Computed values

* Zn₄CoY (Pmma): r2SCAN meta-GGA energy above hull 100 meV/atom, cohesive energy 2.66 eV/atom, states at Fermi level 0.47 per eV per atom, unenhanced Sommerfeld coefficient 6.66 mJ/(mol K²), density 6.99 g/cm³
* Pd₅La (P6/mmm): r2SCAN meta-GGA isochoric heat capacity (50 K) 68.4 J/(mol K), isochoric heat capacity (100 K) 114.0 J/(mol K), isochoric heat capacity (200 K) 138.6 J/(mol K), isochoric heat capacity (298 K) 144.6 J/(mol K), isochoric heat capacity (600 K) 148.2 J/(mol K), isochoric heat capacity (1000 K) 149.4 J/(mol K)